First-principles data

Calculations on SrPd in Cmcm with PBEsol yield a theoretical band gap of 0.00 eV.
With r2SCAN, we obtain for Fe2TaHf in Fm-3m a unscreened plasma energy of free electrons of 3.98 eV, a lowest plasmon of 20.35 eV, a sunlight absorbed by an opaque piece of 44 %, a daylight through a 10 nm film of 18 % and a mean interband ε2 from 800 to 2500 nm of 29.
Calculations on a chemically disordered alloy of Mo0.062Al0.938N in P63mc with r2SCAN yield a volume of 10.6 Å³ per atom.
With r2SCAN, we obtain for In2RhMg in Cmcm a field gradient Vzz (In) of -7.99 ×10²¹ V/m², a field gradient's asymmetry (In) of 0.92, a quadrupole coupling size (In) of 149 MHz and a highest NQR line (In) of 23.1 MHz.
With HSE06, we obtain for Sr_Ag in AgBaAs in P63/mmc a transition level above valence band (+1/0) of 0.69 eV and a transition level below conduction band (+1/0) of 0.00 eV.
Calculations on ordered Sn0.5Ge0.5Cl2 in C2/m with r2SCAN yield a r2SCAN gap without the coupling of 2.60 eV.
With r2SCAN, we obtain for Zn5PdSr2 in Cmcm a unscreened plasma energy of free electrons of 3.60 eV, a least unscreened plasma energy over polarisations of 3.17 eV, a lowest plasmon of 10.37 eV, a plasmonic quality −ε1/ε2 at 633 nm of 0.76, a sunlight absorbed by an opaque piece of 29 % and a daylight through a 10 nm film of 27 %.
With r2SCAN, we obtain for ordered BeTe0.5Se0.5 in P-4m2 (T = 300 K) a median free path (heat carriers) of 120 nm, a median speed (heat carriers) of 2.6 km/s and a median lifetime (heat carriers) of 46 ps.
With r2SCAN + spin-orbit coupling, we obtain for ScCoP in Pnma an orbital moments (spins along a, Co) of 0.030 μB.
Calculations on ordered Hg0.5Cd0.5Te0.5S0.5 in R3m with HSE06 + spin-orbit coupling yield a undoped Seebeck coefficient (a, 900 K) of 10 μV/K, a undoped Seebeck coefficient (c, 600 K) of -172 μV/K and a undoped Seebeck coefficient (c, 900 K) of -179 μV/K.
With r2SCAN, we obtain for the (001) surface of TiTa2Nb2 in I4/mmm (remark: on the Ti side of (001), N next to Ti, H to Nb and Ti) an energy of NH3's fragments side by side in r2SCAN of -2.34 eV.
With r2SCAN, we obtain for CuK2As in Cmcm a highest zone-centre vibration of the computed cell of 278.7 cm⁻¹.